[r2SCAN meta-GGA] LuRhPo (F-43m): ΔEf = -0.95 eV atom⁻¹
[optB86b-vdW] ScSbCr2O6 (R3) (remark: not the ground state): net magnetic moment μ = 0.60 μ_B/atom
[r²SCAN+rVV10] Cs3ThNp2Se6 (C2/m): Th-6d N(EF) per eV per Th atom = 0.76, Th-5f N(EF) per eV per Th atom = 0.25, Np-6d N(EF) per eV per Np atom = 0.73, Np-5f N(EF) per eV per Np atom = 0.21, Se-4p N(EF) per eV per Se atom = 0.049
[r2SCAN meta-GGA] Ga2Cd3La2 (C2/m): crystal density = 7.260 g/cm^3, mean nearest-neighbor separation = 2.935 Å, a = 11.12 Å, lattice parameter b = 4.648 Å, unit-cell edge length c = 7.131 Å, β (conventional cell) = 110.5 deg